Calculated properties

[r2SCAN+rVV10] ZnCdP₄ (#20): total magnetic moment = 0.00 μB per formula unit
[rVV10] CuSeO₃ (#2) (remark: not the ground state): total magnetic moment = 1.0 μB per formula unit